First-principles data

We ran r²SCAN on 151Eu Mössbauer spectroscopy of rubidium europium manganese oxide (RbEuMnO3) (Cmcm) and found that its europium isomer shift referenced to EuF3 is -1.7 mm/s.

When 151Eu Mössbauer spectroscopy of Ce3EuO4Br4 (P4mm) is calculated with r2SCAN+rVV10, the europium isomer shift referenced to EuF3 is -6.5 mm/s.